Simulation summary

formula; space group; theory; remark; result
tetragonal KIn2PS2; P-4m2, #115; r2SCAN+rVV10; -; volume of the conventional unit cell (6 atoms) 155.8 Å³
triclinic C6Cl8O4; P-1, #2; SevenNet-0+D3(BJ) (machine-learned potential); doubtful: it relaxed to a cell whose proportions differ from the given one's by over 8%; "unit-cell volume 361.7 Å³; number of atoms in the cell 18"
monoclinic Li4VO4F; Cc, #9; r²SCAN; -; cell volume V (Z = 4) 414.4 Å³
trigonal Sn3Pb2Si3; P3m1, #156; PBEsol; -; "cell volume V 239.9 Å³; number of formula units Z 1; volume per atom 29.98 Å³"
monoclinic LaBiPdS5; P21/c, #14; r2SCAN+rVV10; -; "cell volume 709.1 Å³; number of atoms in the cell 32"
wurtzite Si0.5Ge0.5; -; BLYP; -; unit cell volume (4 atoms) 92.87 Å³
orthorhombic Be2BO2(BO3); Ima2, #46; r²SCAN; -; cell volume V (Z = 4) 304.9 Å³
triclinic Mg3NbO5; P1, #1; r²SCAN; -; "unit cell volume 565.4 Å³; number of atoms in the cell 54"